DFT results

r2SCAN+rVV10 gives Hg3MgS4 (P-43m) a unit cell volume of 198.2 Å³ and a number of formula units Z of 1.

HSE06+D3 gives carbon disulfide (CS2) (Pnma) a conventional cell volume of 356.9 Å³ and a number of atoms in the cell of 12.

DFT-PBEsol gives PtPdGeSi (Pmc21) a volume of the unit cell (8 atoms) of 122.6 Å³.

PET-MAD-S 1.6 (machine-learned potential) predicts that Ba2O6PbZr (P4/mmm) has a cell volume V (10 atoms) of 153.5 Å³.

SevenNet-0 (machine-learned potential) gives Ga3AlN4 (Cm) a conventional cell volume (16 atoms) of 183.1 Å³.

DFT (LDA) predicts that Au (Fm-3m) has a unit cell volume (4 atoms) of 66.59 Å³.

DFT-r2SCAN gives Ag4Cl7Li (Cm) a unit cell volume of 540.5 Å³ and a number of atoms in the cell of 24.

DFT-PBEsol predicts that CdIn4SSb4 (R3m) has a unit cell volume (hexagonal axes) of 982.7 Å³, a number of atoms in the cell of 30 and a volume per atom of 32.76 Å³.

DFT-r2SCAN predicts that CoGaAl (R3m) has a volume of the conventional unit cell (hexagonal axes) of 260.5 Å³ and a number of atoms in the cell of 18.

SOGGA predicts that InSn (I4_1/amd) has a cell volume of 204.3 Å³, a number of atoms in the cell of 8 and a volume per atom of 25.53 Å³.

r2SCAN+U+rVV10 gives NiMn2O6 (C2/m) a volume of the unit cell of 366.8 Å³ and a number of atoms in the cell of 36.

r2SCAN+rVV10 gives Au4BaCd4 (P4_2/nmc) a conventional cell volume (18 atoms) of 423.0 Å³ and a volume per atom of 23.50 Å³.

SevenNet-0 (machine-learned potential) predicts that MoNbW4 (Cmm2) has a cell volume (12 atoms) of 198.7 Å³.

PET-OMat-S (machine-learned potential) predicts that Cl6SiTl2 (Fm-3m) has a volume of the unit cell (36 atoms) of 984.8 Å³.

DFT-PBEsol predicts that NiPt2Si3Ti3 (Imm2) has a volume of the unit cell of 283.7 Å³ and a number of atoms in the cell of 18.

SOGGA11 gives AsNiPt5 (P4/mmm) a unit cell volume of 108.8 Å³ and a number of formula units Z of 1.